First-principles data

crystal	space group	method	compression modulus [GPa]
KCaSbBr2Cl4	C2	DFT-PBEsol	13